RuRh₂Ga₃ [P4/mmm] was studied in PBEsol, where its cell volume equals 80.22 Å³, its number of atoms in the cell equals 6 and its volume per atom equals 13.37 Å³. Within WC, YAg₂Al [Fm3̄m] is found to have a cell volume of 307.4 Å³ and a number of formula units Z of 4. Within PET-OMAD-S (machine-learned potential), InAlTe₂ [I4/mcm] is found to have a cell volume (16 atoms) of 462.4 Å³. Within r2SCAN, Ir₂Zn₃ [P3̄m1] is found to have a cell volume (5 atoms) of 77.97 Å³. AlB3N4 [P-43m] was studied in GFN1-xTB (tight binding), where its cell volume (Z = 1) equals 57.88 Å³ and its volume per atom equals 7.235 Å³. Within r2SCAN+rVV10, HgAl₂GeI₈ [C2/m] is found to have a cell volume (Z = 2) of 985.4 Å³. Within r2SCANh, Sr₅Au₂O₈ [I4/mmm] is found to have a cell volume (30 atoms) of 448.2 Å³. K4In2Si8O21 [P21/c] was studied in r2SCAN, where its cell volume equals 1018 Å³ and its number of atoms in the cell equals 70. CaCu₂O₂ [I4₁/amd] was studied in PET-OMat-S+D3(BJ) (machine-learned potential), where its cell volume equals 255.6 Å³ and its number of atoms in the cell equals 20. Within PBEsol, KSnCl₃ [R3c] is found to have a cell volume (hexagonal axes, 30 atoms) of 951.3 Å³. Ca₃Au₄Al₇ [C2/m] was studied in r2SCAN, where its cell volume equals 544.9 Å³ and its number of formula units Z equals 2. CoPdH2 [R-3m] was studied in r2SCAN, where its cell volume (hexagonal axes) equals 199.0 Å³, its number of formula units Z equals 6 and its volume per atom equals 8.290 Å³. Cs₂PtS₂ [Immm] was studied in LDA, where its cell volume (10 atoms) equals 268.0 Å³. MgFeAs [Pnma] was studied in r2SCAN, where its cell volume (Z = 4) equals 193.2 Å³. ZnLaPt [P4/nmm] was studied in MACE-MPA-0 (machine-learned potential), where its cell volume (Z = 2) equals 132.0 Å³. Within PBEsol0, InAl₂Ga₂PAs₄ [Cm] is found to have a cell volume (20 atoms) of 456.3 Å³ and a volume per atom of 22.82 Å³. Na₂Ca₂(CO₃)₃ [Amm2] was studied in r2SCAN, where its cell volume equals 385.0 Å³, its number of atoms in the cell equals 32 and its volume per atom equals 12.03 Å³. Ta₇S₁₂ [P3̄1m] was studied in r2SCAN+rVV10, where its cell volume equals 349.6 Å³ and its number of formula units Z equals 1. Within r2SCAN+rVV10, RbTaCl₆ [R3̄] is found to have a cell volume (hexagonal axes, 24 atoms) of 643.9 Å³. Within r2SCAN, LaRe2Si2 [I4/mmm] is found to have a cell volume of 182.9 Å³ and a number of formula units Z of 2. Pu₄SbP₃ [Pm3̄m] was studied in PBEsol, where its cell volume (8 atoms) equals 189.9 Å³ and its volume per atom equals 23.74 Å³. Within SevenNet-l3i5 (machine-learned potential), InAlP₂ [Pmc2₁] is found to have a cell volume (8 atoms) of 189.1 Å³. Within rVV10, Pd₂BiTe [P6̄m2] is found to have a cell volume (Z = 1) of 93.13 Å³. Ba₃Zn₃N₄ [C2/m] was studied in r2SCAN, where its cell volume equals 475.2 Å³ and its number of atoms in the cell equals 20.